First-principles data

compound & space group & method & result \\
\hline
diamond-cubic Ge & Fd$\bar{3}$m & GGA-PBE & volume of the conventional unit cell 192.3 Å³; number of atoms in the cell 8; volume per atom 24.04 Å³ \\
lead oxide PbO & P4$_2$/mnm & r²SCAN & volume of the conventional unit cell 153.3 Å³; number of atoms in the cell 8 \\
GeBPO$_5$ & Pna2$_1$ & r2SCAN+rVV10 & volume of the conventional unit cell (Z = 4) 437.4 Å³; volume per atom 13.67 Å³ \\
yttrium zirconium germanide YZrGe & P4/nmm & PET-OMat-S (machine-learned potential) & volume of the conventional unit cell 139.2 Å³; number of formula units Z 2 \\
indium tin bromide In$_2$SnBr$_6$ & R3 & r2SCAN+rVV10 & volume of the conventional unit cell (hexagonal axes) 875.3 Å³; number of formula units Z 3; volume per atom 32.42 Å³ \\
hafnium tungsten nitride HfW$_7$N$_{12}$ & P$\bar{3}$1m & r²SCAN & volume of the conventional unit cell 225.0 Å³; number of atoms in the cell 20 \\
ordered Hf$_{0.75}$Zr$_{0.25}$O$_2$ & P1 & r²SCAN & volume of the conventional unit cell 134.3 Å³; number of atoms in the cell 12 \\
TiZr3Rh4 & Pmmm & r²SCAN & volume of the conventional unit cell 136.1 Å³; number of atoms in the cell 8 \\